First-principles data

r2SCAN with spin–orbit coupling gives conduction-band electrons in Sb₂S₃ (P2₁/c, monoclinic) a Seebeck coefficient at 300 K and a carrier concentration of 1e+18 cm⁻³ of -505 μV/K, a Seebeck coefficient at 300 K and a carrier concentration of 1e+19 cm⁻³ of -311 μV/K, a Seebeck coefficient at 300 K and a carrier concentration of 1e+20 cm⁻³ of -146 μV/K and a Seebeck coefficient at 300 K and a carrier concentration of 1e+21 cm⁻³ of -57 μV/K. r2SCAN predicts that SrMg3Pd (P21/m) has an imaginary part of the interband dielectric function at 0.5 eV of 110, an imaginary part of the interband dielectric function at 0.75 eV of 60, an imaginary part of the interband dielectric function at 1 eV of 42, an imaginary part of the interband dielectric function at 1.25 eV of 25, an imaginary part of the interband dielectric function at 1.5 eV of 17 and an imaginary part of the interband dielectric function at 2 eV of 8.1. r2SCAN predicts that CrNi2Ir (Pmm2) has a net magnetic moment μ of 0.00 μB/atom. r2SCAN predicts that TaPd₁₂In₃ (P4/mmm, tetragonal) has a (ρλ)_max (worst transport axis) of 52.9 ×10⁻¹⁶ Ω m². r2SCAN+rVV10 predicts that non-crystalline As₂₁Ga₁₉S₆₀ (remark: a learned potential made the glass) has a mass density ρm of 3.193 g/cm3, a Young's modulus of elasticity of 23.1 GPa, a CN_avg of 2.75, an average bond length of 2.287 Å and a per-atom formation energy of -0.337 eV/atom. r2SCAN+U+rVV10 predicts that Cs₂WSCl₅ (I4mm, tetragonal) has a formation energy of -1.57 eV/atom. r2SCAN+rVV10 with HSE06 band edges predicts that Tb on Tl's site in Rb3Tl2I5 (C2/m) (in the growth that favours it most) (remark: further charges may be stable) has an E_form at the VBM (q = +2) of -3.19 eV and an E_form at the VBM (q = +1) of -0.23 eV. PBEsol gives BaAgZn2Pb (Imm2) a density of electronic states g(E) within roughly 0.4 eV on either side of the Fermi level of 0.484 states/eV per atom.